[r²SCAN + SOC] trigonal PdCaSeO₆ (space group P312, No. 149), p-type transport: Seebeck coefficient at room temperature and a carrier concentration of 1e+18 cm⁻³ = 705 μV/K, Seebeck coefficient at room temperature and a carrier concentration of 1e+19 cm⁻³ = 507 μV/K, Seebeck coefficient at room temperature and a carrier concentration of 1e+20 cm⁻³ = 313 μV/K, Seebeck coefficient at room temperature and a carrier concentration of 1e+21 cm⁻³ = 148 μV/K
[r²SCAN + SOC] monoclinic La₂O₄ (space group C2/m, No. 12), free carriers (electrons): Seebeck coefficient at room temperature and a carrier concentration of 1e+18 cm⁻³ = -628 μV/K, Seebeck coefficient at room temperature and a carrier concentration of 1e+19 cm⁻³ = -431 μV/K, Seebeck coefficient at room temperature and a carrier concentration of 1e+20 cm⁻³ = -240 μV/K, Seebeck coefficient at room temperature and a carrier concentration of 1e+21 cm⁻³ = -94 μV/K
[r²SCAN + SOC] cubic Bi₂Pt₃S₂ (space group I2₁3, No. 199), free carriers (electrons) (remark: The undoped crystal's own electrons and holes change the coefficient by 10 μV/K or more up to 10²¹ per cm³ at 300 K, up to 10²¹ at 600 K and up to 10²¹ at 900 K, and the second set's often at heavier doping and lower temperature too. Those values hang on the overlap, and on giving electrons and holes the same relaxation time. r2SCAN can close a real gap): Seebeck coefficient at room temperature and a carrier concentration of 1e+18 cm⁻³ = -11 μV/K, Seebeck coefficient at room temperature and a carrier concentration of 1e+19 cm⁻³ = -11 μV/K, Seebeck coefficient at room temperature and a carrier concentration of 1e+20 cm⁻³ = -11 μV/K, Seebeck coefficient at room temperature and a carrier concentration of 1e+21 cm⁻³ = -6 μV/K
[HSE06 + SOC] orthorhombic ordered Sn₀.₇₅Ge₀.₂₅O₂ (space group Immm, No. 71), free carriers (electrons): Seebeck coefficient at room temperature and a carrier concentration of 1e+18 cm⁻³ = -308 μV/K, Seebeck coefficient at room temperature and a carrier concentration of 1e+19 cm⁻³ = -131 μV/K, Seebeck coefficient at room temperature and a carrier concentration of 1e+20 cm⁻³ = -34 μV/K
[HSE06 + SOC] monoclinic Ag(C₄H₄N₂)(NO₂) (space group C2/c, No. 15), free carriers (electrons): Seebeck coefficient at room temperature and a carrier concentration of 1e+18 cm⁻³ = -537 μV/K, Seebeck coefficient at room temperature and a carrier concentration of 1e+19 cm⁻³ = -340 μV/K, Seebeck coefficient at room temperature and a carrier concentration of 1e+20 cm⁻³ = -161 μV/K, Seebeck coefficient at room temperature and a carrier concentration of 1e+21 cm⁻³ = -72 μV/K
[HSE06 + SOC] orthorhombic ZrLu₂O₅ (space group Cmcm, No. 63), free carriers (electrons): Seebeck coefficient at room temperature and a carrier concentration of 1e+18 cm⁻³ = -401 μV/K, Seebeck coefficient at room temperature and a carrier concentration of 1e+19 cm⁻³ = -211 μV/K, Seebeck coefficient at room temperature and a carrier concentration of 1e+20 cm⁻³ = -67 μV/K, Seebeck coefficient at room temperature and a carrier concentration of 1e+21 cm⁻³ = -32 μV/K
[HSE06 + SOC] trigonal Ba₃SeS₂ (space group P3̄m1, No. 164), free carriers (electrons): Seebeck coefficient at room temperature and a carrier concentration of 1e+18 cm⁻³ = -498 μV/K, Seebeck coefficient at room temperature and a carrier concentration of 1e+19 cm⁻³ = -302 μV/K, Seebeck coefficient at room temperature and a carrier concentration of 1e+20 cm⁻³ = -126 μV/K, Seebeck coefficient at room temperature and a carrier concentration of 1e+21 cm⁻³ = -33 μV/K
[HSE06 + SOC] Hf3O3N2 (space group Cm), electrons: Seebeck coefficient at room temperature and a carrier concentration of 1e+18 cm⁻³ = -594 μV/K, Seebeck coefficient at room temperature and a carrier concentration of 1e+19 cm⁻³ = -396 μV/K, Seebeck coefficient at room temperature and a carrier concentration of 1e+20 cm⁻³ = -200 μV/K, Seebeck coefficient at room temperature and a carrier concentration of 1e+21 cm⁻³ = -40 μV/K
[HSE06 + SOC] tetragonal GaZn₂AgO₄ (space group I4̄2m, No. 121), p-type transport: Seebeck coefficient at room temperature and a carrier concentration of 1e+18 cm⁻³ = 734 μV/K, Seebeck coefficient at room temperature and a carrier concentration of 1e+19 cm⁻³ = 536 μV/K, Seebeck coefficient at room temperature and a carrier concentration of 1e+20 cm⁻³ = 341 μV/K, Seebeck coefficient at room temperature and a carrier concentration of 1e+21 cm⁻³ = 166 μV/K
[r²SCAN + SOC] cubic BiCoZr (space group F4̄3m, No. 216), free carriers (electrons) (remark: The undoped crystal's own electrons and holes change the coefficient by 10 μV/K or more up to 10¹⁹ per cm³ at 900 K, and the second set's often at heavier doping and lower temperature too. Those values hang on the gap, and on giving electrons and holes the same relaxation time. HSE06 gives these bands a gap of 1.24 eV): Seebeck coefficient at room temperature and a carrier concentration of 1e+18 cm⁻³ = -677 μV/K, Seebeck coefficient at room temperature and a carrier concentration of 1e+19 cm⁻³ = -479 μV/K, Seebeck coefficient at room temperature and a carrier concentration of 1e+20 cm⁻³ = -282 μV/K, Seebeck coefficient at room temperature and a carrier concentration of 1e+21 cm⁻³ = -104 μV/K
[HSE06 + SOC] trigonal AlAgSrF₆ (space group P3̄1c, No. 163), p-type transport (remark: The holes are so heavy that they may hop rather than move in bands, which the calculation assumes): Seebeck coefficient at room temperature and a carrier concentration of 1e+18 cm⁻³ = 834 μV/K, Seebeck coefficient at room temperature and a carrier concentration of 1e+19 cm⁻³ = 636 μV/K, Seebeck coefficient at room temperature and a carrier concentration of 1e+20 cm⁻³ = 437 μV/K, Seebeck coefficient at room temperature and a carrier concentration of 1e+21 cm⁻³ = 238 μV/K
[r²SCAN + SOC] tetragonal AlInAg₂Te₄ (space group I4̄, No. 82), p-type transport (remark: The undoped crystal's own electrons and holes change the coefficient by 10 μV/K or more up to 10¹⁸ per cm³ at 900 K, and the second set's often at heavier doping and lower temperature too. Those values hang on the gap, and on giving electrons and holes the same relaxation time. r2SCAN usually makes a gap too narrow. HSE06 gives these bands a gap of 1.32 eV): Seebeck coefficient at room temperature and a carrier concentration of 1e+18 cm⁻³ = 450 μV/K, Seebeck coefficient at room temperature and a carrier concentration of 1e+19 cm⁻³ = 265 μV/K, Seebeck coefficient at room temperature and a carrier concentration of 1e+20 cm⁻³ = 119 μV/K, Seebeck coefficient at room temperature and a carrier concentration of 1e+21 cm⁻³ = 37 μV/K